r²SCAN shifted to the HSE06 gap run on Mg7Al22O40 (space group Cm) finished: n(0) = 1.68, clamped-ion dielectric permittivity ε(∞) = 2.81, refractive index at 589 nm = 1.69, static electronic birefringence = 0.005, birefringence value (Δn) at λ = 589 nm = 0.005, constringence = 79
r²SCAN shifted to the HSE06 gap run on LaZrSbO6 (space group P-31c) finished: n(0) = 1.92, clamped-ion dielectric permittivity ε(∞) = 3.67, refractive index at 589 nm = 1.95, static electronic birefringence = 0.069, birefringence value (Δn) at λ = 589 nm = 0.074, constringence = 42
r²SCAN shifted to the HSE06 gap run on KAg3Mn(CN)6 (space group P312) finished: n(0) = 1.77, clamped-ion dielectric permittivity ε(∞) = 3.12, refractive index at 589 nm = 1.82, static electronic birefringence = 0.128, birefringence value (Δn) at λ = 589 nm = 0.116, constringence = 19
r²SCAN+rVV10 shifted to the HSE06 gap run on C7H9NO (space group P21/c) finished: n(0) = 1.73, clamped-ion dielectric permittivity ε(∞) = 2.99, refractive index at 589 nm = 1.77, static electronic birefringence = 0.224, birefringence value (Δn) at λ = 589 nm = 0.255, constringence = 22
r²SCAN shifted to the HSE06 gap run on Li2Cr2O7·2H2O (space group C2/c) finished: n(0) = 1.91, clamped-ion dielectric permittivity ε(∞) = 3.65, refractive index at 589 nm = 1.98, static electronic birefringence = 0.167, birefringence value (Δn) at λ = 589 nm = 0.179, constringence = 18
r²SCAN+rVV10 shifted to the HSE06 gap run on RbCdRhBr6 (space group P312) finished: n(0) = 1.94, clamped-ion dielectric permittivity ε(∞) = 3.77, refractive index at 589 nm = 2.03, static electronic birefringence = 0.051, birefringence value (Δn) at λ = 589 nm = 0.069, constringence = 13
r²SCAN+rVV10 shifted to the HSE06 gap run on C2H2CdClN3 (space group C2/c) finished: n(0) = 1.80, clamped-ion dielectric permittivity ε(∞) = 3.25, refractive index at 589 nm = 1.83, static electronic birefringence = 0.035, birefringence value (Δn) at λ = 589 nm = 0.035, constringence = 36
r²SCAN+U+rVV10 shifted to the HSE06 gap run on MnFeCl5 (space group C2/c) finished: n(0) = 1.95, clamped-ion dielectric permittivity ε(∞) = 3.82, refractive index at 589 nm = 2.36, static electronic birefringence = 0.065, birefringence value (Δn) at λ = 589 nm = 0.528, absorption threshold for vertical transitions at α = 1 μm⁻¹ = 1.93 eV
r²SCAN+rVV10 shifted to the HSE06 gap run on Tl3La2CeS6 (space group C2/m) finished: n(0) = 2.32, clamped-ion dielectric permittivity ε(∞) = 5.39, refractive index at 589 nm = 2.41, static electronic birefringence = 0.002, birefringence value (Δn) at λ = 589 nm = 0.004, constringence = 21
r²SCAN+rVV10 shifted to the HSE06 gap run on RbMgRuBr6 (space group P312) finished: n(0) = 1.89, clamped-ion dielectric permittivity ε(∞) = 3.57, refractive index at 589 nm = 2.01, static electronic birefringence = 0.068, birefringence value (Δn) at λ = 589 nm = 0.276, absorption threshold for vertical transitions at α = 1 μm⁻¹ = 1.98 eV
r²SCAN+rVV10 shifted to the HSE06 gap run on LuGeTe3 (space group P-31m) finished: n(0) = 3.05, clamped-ion dielectric permittivity ε(∞) = 9.28, refractive index at 589 nm = 3.72, static electronic birefringence = 0.394, birefringence value (Δn) at λ = 589 nm = 0.658, absorption threshold for vertical transitions at α = 1 μm⁻¹ = 1.60 eV
r²SCAN+U shifted to the HSE06 gap run on CsFeF3 (space group Cmmm) finished: n(0) = 1.61, clamped-ion dielectric permittivity ε(∞) = 2.58, refractive index at 589 nm = 1.62, static electronic birefringence = 0.013, birefringence value (Δn) at λ = 589 nm = 0.014, constringence = 69